DFT-r2SCAN gives tetragonal LaVO4 (I41/amd) a phonon contribution to the entropy (T = 50 K) of 9.6 J/(mol K), a phonon contribution to the entropy (T = 100 K) of 34.8 J/(mol K), a phonon contribution to the entropy (T = 200 K) of 86.4 J/(mol K), a phonon contribution to the entropy (T = 298 K) of 127.8 J/(mol K), a phonon contribution to the entropy (T = 600 K) of 216.0 J/(mol K) and a phonon contribution to the entropy (T = 1000 K) of 288.0 J/(mol K).
PBEsol+DMFT predicts that TiAl2 (P63/mmc) has a Sommerfeld constant of 2.526 mJ/(mol K²).
DFT-r2SCAN gives Pt (Fm-3m) an energy above hull (E_hull) of 0.0 meV per atom, a cohesive energy E_c of 5.68 eV per atom, a Sommerfeld parameter γ from the bare DOS at E_F of 4.52 mJ/(mol K²), a density of 21.18 g/cm^3 and a density of states at the Fermi level with spin-orbit coupling of 1.69 per eV per atom. Experiment gives it a cohesive energy of 5.6 eV per atom (sublimation energy), a Sommerfeld coefficient of 6.69 mJ/(mol K²) (low temperature) and a density of 21450 kg/m³ (cubic, 293 K).
DFT-r2SCAN predicts that trigonal Zr-Ni-Ga compound Zr2Ni6Ga (P-3m1) has an energy above hull (E_hull) of 68 meV per atom, a cohesive energy E_c of 5.10 eV per atom, a DOS(E_F) of 0.54 per eV per atom, a Sommerfeld parameter γ from the bare DOS at E_F of 11.34 mJ/(mol K²) and a density of 8.39 g/cm^3.
DFT-r2SCAN predicts that BaPtRuO6 (P312) has a phonon contribution to the entropy (T = 50 K) of 22.5 J/(mol K), a phonon contribution to the entropy (T = 100 K) of 62.1 J/(mol K), a phonon contribution to the entropy (T = 200 K) of 136.8 J/(mol K), a phonon contribution to the entropy (T = 298 K) of 199.8 J/(mol K), a phonon contribution to the entropy (T = 600 K) of 335.7 J/(mol K) and a phonon contribution to the entropy (T = 1000 K) of 445.5 J/(mol K).
r2SCAN, harmonic predicts that Hf2ReB2 (P4/mbm) has a first phonon bandgap edge ratio f_upper/f_lower from r2SCAN (1 when no gap exists) of 2.19, a zero-point vibrational energy (ZPVE) from the r2SCAN meta-GGA of 57.4 meV per atom and a vib. entropy (298 K, r2SCAN) of 114.0 J/(mol K).
r2SCAN, harmonic, at constant volume predicts that orthorhombic LaTiN2 (lanthanum titanium nitride) (Pmmn) has a constant-volume heat capacity at 298 K (r2SCAN, harmonic approximation) of 80.4 J/(mol K).
DFT-r2SCAN predicts that trigonal Nb10Si6C (P-31m) has a molar heat capacity at constant volume at 50 K of 51 J/(mol K), a molar heat capacity at constant volume at 100 K of 178 J/(mol K), a molar heat capacity at constant volume at 200 K of 314 J/(mol K), a molar heat capacity at constant volume at 298 K of 366 J/(mol K), a molar heat capacity at constant volume at 600 K of 408 J/(mol K) and a molar heat capacity at constant volume at 1000 K of 418 J/(mol K).
DFT-r2SCAN predicts that tetragonal LiBeAs (lithium beryllium arsenide) (P4/nmm) has a phonon contribution to the entropy (T = 50 K) of 3.9 J/(mol K), a phonon contribution to the entropy (T = 100 K) of 16.2 J/(mol K), a phonon contribution to the entropy (T = 200 K) of 45.0 J/(mol K), a phonon contribution to the entropy (T = 298 K) of 68.4 J/(mol K), a phonon contribution to the entropy (T = 600 K) of 116.1 J/(mol K) and a phonon contribution to the entropy (T = 1000 K) of 153.3 J/(mol K).
PBEsol+DMFT gives LaTiO3 (Imma) a Sommerfeld constant of 9.365 mJ/(mol K²).
DFT-PBEsol predicts that tetragonal KCdSb (potassium cadmium antimonide) (P4/nmm) has a S at 298.15 K of 139.68 J/(mol K).
r2SCAN+U predicts that tetragonal Mg14NiMnO16 (magnesium nickel manganese oxide) (P4/mmm) has a phonon contribution to the entropy (T = 50 K) of 6 J/(mol K), a phonon contribution to the entropy (T = 100 K) of 51 J/(mol K), a phonon contribution to the entropy (T = 200 K) of 250 J/(mol K), a phonon contribution to the entropy (T = 298 K) of 458 J/(mol K), a phonon contribution to the entropy (T = 600 K) of 934 J/(mol K) and a phonon contribution to the entropy (T = 1000 K) of 1325 J/(mol K).
DFT-r2SCAN predicts that monoclinic BaBePuN3 (barium beryllium plutonium nitride) (P21/m) has an energy above hull (E_hull) of 35 meV per atom, a cohesive energy E_c of 5.05 eV per atom, a DOS(E_F) of 0.15 per eV per atom, a Sommerfeld parameter γ from the bare DOS at E_F of 2.16 mJ/(mol K²), a density of 7.77 g/cm^3 and a formation energy E_f calculated with spin–orbit coupling (SOC) of -1.191 eV per atom.
a learned potential, harmonic, at constant volume, on a structure that the potential relaxed and DFT didn't gives rhombohedral Na9RhSi6O18 (R3c) a harmonic phonon heat capacity at 298 K calculated with a machine-learned potential of 598 J/(mol K).
DFT-r2SCAN gives monoclinic Pd8Sn2Sb (palladium tin antimonide) (C2/m) an energy above hull (E_hull) of 42 meV per atom, a cohesive energy E_c of 4.25 eV per atom, a DOS(E_F) of 0.39 per eV per atom, a Sommerfeld parameter γ from the bare DOS at E_F of 10.2 mJ/(mol K²), a density of 10.97 g/cm^3 and a formation energy E_f calculated with spin–orbit coupling (SOC) of -0.440 eV per atom.
DFT-r2SCAN gives orthorhombic Pd3Cu2Si (palladium copper silicide) (Cmmm) an energy above hull (E_hull) of 58 meV per atom, a cohesive energy E_c of 4.48 eV per atom, a DOS(E_F) of 0.31 per eV per atom, a Sommerfeld parameter γ from the bare DOS at E_F of 4.38 mJ/(mol K²) and a density of 9.90 g/cm^3.